First-principles data

With r2SCAN+rVV10, we obtain for Ba₅CrN₅ (space group C2/m) an isochoric heat capacity CV at T = 50 K of 79 J/(mol K), an isochoric heat capacity CV at T = 100 K of 143 J/(mol K), an isochoric heat capacity CV at T = 200 K of 204 J/(mol K), an isochoric heat capacity CV at T = 298 K of 231 J/(mol K), an isochoric heat capacity CV at T = 600 K of 261 J/(mol K) and an isochoric heat capacity CV at T = 1000 K of 268 J/(mol K).
Calculations on Er₂Mn₂O₇ (space group Fd3̄m) with r2SCAN+U yield an isochoric heat capacity CV at T = 50 K of 29 J/(mol K), an isochoric heat capacity CV at T = 100 K of 73 J/(mol K), an isochoric heat capacity CV at T = 200 K of 156 J/(mol K), an isochoric heat capacity CV at T = 298 K of 204 J/(mol K), an isochoric heat capacity CV at T = 600 K of 253 J/(mol K) and an isochoric heat capacity CV at T = 1000 K of 266 J/(mol K).
Calculations on Cd₂Cs₂SrTe₄ (space group C2/m) with r2SCAN+rVV10 yield a S_vib(50 K) of 106.2 J/(mol K), a S_vib(100 K) of 225.9 J/(mol K), a S_vib(200 K) of 369.9 J/(mol K), a S_vib(298 K) of 457.2 J/(mol K), a S_vib(600 K) of 612.9 J/(mol K) and a S_vib(1000 K) of 727.2 J/(mol K).
With DFT-r2SCAN, we obtain for Mn₂MoTi₃ (space group P4/mmm) an E_hull of 24 meV/atom, an energy of cohesion of 4.45 eV per atom, a density of states at the Fermi level of 1.15 per eV per atom, a bare electronic specific heat coefficient γ of 16.20 mJ/(mol K²) and a ρ of 6.27 g/cc.
Calculations on Ir₃Si₅U₂ (space group Ibam) with DFT-r2SCAN yield an E_hull of 0.0 meV/atom, an energy of cohesion of 6.42 eV per atom, a density of states at the Fermi level of 0.53 per eV per atom, a bare electronic specific heat coefficient γ of 12.4 mJ/(mol K²), a ρ of 11.81 g/cc and a formation enthalpy with spin-orbit coupling of -0.859 eV per atom.
Calculations on K3Gd(BH4)6 (space group P21/c) with DFT-r2SCAN yield a S_vib(50 K) of 61 J/(mol K), a S_vib(100 K) of 160 J/(mol K), a S_vib(200 K) of 333 J/(mol K), a S_vib(298 K) of 469 J/(mol K), a S_vib(600 K) of 785 J/(mol K) and a S_vib(1000 K) of 1095 J/(mol K).
Calculations on FeIn₄Mg (space group Pmma) with DFT-r2SCAN yield an E_hull of 115 meV/atom, an energy of cohesion of 2.60 eV per atom, a density of states at the Fermi level of 0.34 per eV per atom, a bare electronic specific heat coefficient γ of 4.74 mJ/(mol K²) and a ρ of 6.77 g/cc.
With DFT-r2SCAN, we obtain for MgP₂Sn (space group I4̄2d) an isochoric heat capacity CV at T = 50 K of 21.6 J/(mol K), an isochoric heat capacity CV at T = 100 K of 46.8 J/(mol K), an isochoric heat capacity CV at T = 200 K of 77.2 J/(mol K), an isochoric heat capacity CV at T = 298 K of 88.4 J/(mol K), an isochoric heat capacity CV at T = 600 K of 96.8 J/(mol K) and an isochoric heat capacity CV at T = 1000 K of 98.8 J/(mol K).